Q: What does r2SCAN+rVV10 give for Rb3K2AuSb2 [R-3m]?
A: The mean Bader charge (Rb) is 0.72 e, the mean Bader charge (K) is 0.72 e, the mean Bader charge (Au) is -0.86 e and the mean Bader charge (Sb) is -1.37 e.

Task: estimate the r²SCAN result for Ca2In2O5 [Ima2].
Answer: mean Bader charge (Ca) 1.59 e, mean Bader charge (In) 1.86 e and mean Bader charge (O) -1.38 e

Task: estimate the r2SCAN+rVV10 result for SrGdCuTeSe2 [Cmcm].
Answer: mean Bader charge (Sr) 1.51 e, mean Bader charge (Gd) 1.81 e, mean Bader charge (Cu) 0.19 e, mean Bader charge (Te) -1.07 e and mean Bader charge (Se) -1.22 e

Q: What does r²SCAN give for Rh2In9 [P21/c]?
A: The mean Bader charge (Rh) is -0.94 e and the mean Bader charge (In) is 0.21 e.

Q: What does r²SCAN give for MgNiSi [Pnma]?
A: The mean Bader charge (Mg) is 1.62 e, the mean Bader charge (Ni) is -0.95 e and the mean Bader charge (Si) is -0.67 e.

Task: estimate the r²SCAN result for TbCu2Ge2 [I4/mmm].
Answer: mean Bader charge (Tb) 1.60 e, mean Bader charge (Cu) -0.16 e and mean Bader charge (Ge) -0.65 e

Q: What does r²SCAN give for Y2Zn5Ga3 [P-4m2]?
A: The mean Bader charge (Y) is 1.66 e, the mean Bader charge (Zn) is -0.35 e and the mean Bader charge (Ga) is -0.52 e.

Q: What does r2SCAN+U give for Ba2ZnFeO6 [Fm-3m]?
A: The mean Bader charge (Ba) is 1.59 e, the mean Bader charge (Zn) is 1.42 e, the mean Bader charge (Fe) is 1.96 e and the mean Bader charge (O) is -1.10 e.

Task: estimate the r²SCAN result for Ca5Rh [Pnma].
Answer: mean Bader charge (Ca) 0.73 e and mean Bader charge (Rh) -3.67 e

Task: estimate the r²SCAN result for CrNiSi [Pnma].
Answer: mean Bader charge (Cr) 0.85 e, mean Bader charge (Ni) -0.71 e and mean Bader charge (Si) -0.14 e

Q: What does r2SCAN+U+rVV10 give for Ca3MnCl8 [R-3m]?
A: The mean Bader charge (Ca) is 1.59 e, the mean Bader charge (Mn) is 1.46 e and the mean Bader charge (Cl) is -0.78 e.

Q: What does r2SCAN+U give for Na4Ni3MnO8 [C2/m]?
A: The mean Bader charge (Na) is 0.86 e, the mean Bader charge (Ni) is 1.37 e, the mean Bader charge (Mn) is 1.99 e and the mean Bader charge (O) is -1.19 e.

Q: What does r²SCAN give for YGeS [P4/nmm]?
A: The mean Bader charge (Y) is 1.90 e, the mean Bader charge (Ge) is -0.53 e and the mean Bader charge (S) is -1.37 e.

Q: What does r²SCAN give for Zr3Fe2Pd2As4 [Pm]?
A: The mean Bader charge (Zr) is 1.61 e, the mean Bader charge (Fe) is 0.12 e, the mean Bader charge (Pd) is -0.50 e and the mean Bader charge (As) is -1.02 e.

Task: estimate the r²SCAN result for LaNiPdAs2 [P4/nmm].
Answer: mean Bader charge (La) 1.61 e, mean Bader charge (Ni) -0.12 e, mean Bader charge (Pd) -0.36 e and mean Bader charge (As) -0.57 e

Q: What does r²SCAN give for Y2PtZn5 [Cmcm]?
A: The mean Bader charge (Y) is 1.74 e, the mean Bader charge (Pt) is -1.77 e and the mean Bader charge (Zn) is -0.34 e.

Q: What does r2SCAN+U give for K2TlPuF6 [P21/c]?
A: The mean Bader charge (K) is 0.89 e, the mean Bader charge (Tl) is 0.87 e, the mean Bader charge (Pu) is 2.28 e and the mean Bader charge (F) is -0.82 e.

Q: What does r²SCAN give for Sc6As3TeSe2 [C2/m]?
A: The mean Bader charge (Sc) is 1.63 e, the mean Bader charge (As) is -1.85 e, the mean Bader charge (Te) is -1.33 e and the mean Bader charge (Se) is -1.45 e.

Q: What does r²SCAN give for K2Hf3OF12 [R-3m]?
A: The mean Bader charge (K) is 0.92 e, the mean Bader charge (Hf) is 2.90 e, the mean Bader charge (O) is -1.31 e and the mean Bader charge (F) is -0.77 e.

Task: estimate the r²SCAN result for Mg3InGa12 [P4/mmm].
Answer: mean Bader charge (Mg) 1.58 e, mean Bader charge (In) 0.23 e and mean Bader charge (Ga) -0.41 e

Task: estimate the r²SCAN result for Ba2Ag3In4Sn [P-4m2].
Answer: mean Bader charge (Ba) 1.27 e, mean Bader charge (Ag) -0.62 e, mean Bader charge (In) -0.07 e and mean Bader charge (Sn) -0.38 e

Q: What does r²SCAN give for KPt4Ge4 [I422]?
A: The mean Bader charge (K) is 0.79 e, the mean Bader charge (Pt) is -0.81 e and the mean Bader charge (Ge) is 0.61 e.

Q: What does r²SCAN give for Nb6PdSn [Cmmm]?
A: The mean Bader charge (Nb) is 0.38 e, the mean Bader charge (Pd) is -1.33 e and the mean Bader charge (Sn) is -0.96 e.

Q: What does r²SCAN give for Mn2S3 [R-3]?
A: The mean Bader charge (Mn) is 1.32 e and the mean Bader charge (S) is -0.88 e.